orthorhombic ordered Ge₀.₅Si₀.₅O₂ in P2₁2₁2
functional: PET-OMAD-S (machine-learned potential)
unit cell volume: 101.4 Å³
number of atoms in the cell: 12

monoclinic TaVSe₅ in Pm
functional: DFT-PBEsol
unit cell volume (Z = 1): 164.4 Å³
volume per atom: 23.48 Å³

chalcopyrite ZnGeP2 in I-42d
functional: DFT-r2SCAN
unit cell volume (Z = 4): 318.7 Å³
volume per atom: 19.92 Å³

orthorhombic ZrAgInAl in Pmmm
functional: PET-MAD-S 1.6 (machine-learned potential)
unit cell volume: 76.17 Å³
number of formula units Z: 1

monoclinic InGa₂PaBr₈ in P2/m
functional: r2SCAN+rVV10
unit cell volume: 437.8 Å³
number of formula units Z: 1

rhombohedral SnGe in R3̄m
functional: DFT-PBE
unit cell volume (hexagonal axes): 366.0 Å³
number of formula units Z: 6

Cs2Pt4CdZn in Pmma
functional: DFT-PBE
unit cell volume: 482.2 Å³
number of formula units Z: 2
volume per atom: 30.14 Å³

monoclinic TaCoTe₂ in P2₁/c
functional: rev-vdW-DF2
unit cell volume (Z = 4): 357.4 Å³

cubic NbIrNiAl in F4̄3m
functional: DFT (LDA)
unit cell volume (16 atoms): 221.5 Å³
volume per atom: 13.84 Å³

orthorhombic TiMo₃N₂ in Imm2
functional: MACE-MPA-0 (machine-learned potential)
unit cell volume: 145.3 Å³
number of formula units Z: 2
volume per atom: 12.11 Å³

TaPd2Ge3 in Pmc21
functional: DFT-r2SCAN
unit cell volume (12 atoms): 196.1 Å³

monoclinic SrPb₂PuO₆ in C2/m
functional: r2SCAN+U
unit cell volume: 343.0 Å³
number of formula units Z: 2